Simulation summary

| Compound | Space group | System | Theory | Average linear-response Hubbard U [eV] | Metal–ligand Hubbard ⟨V⟩ (LR) [eV] | d-orbital contribution to the valence band maximum from PBEsol+U+V [%] |
|---|---|---|---|---|---|---|
| Fe11O16 | Cc | element: Fe | PBEsol+U+V | 6.30 | 1.11 | 19 |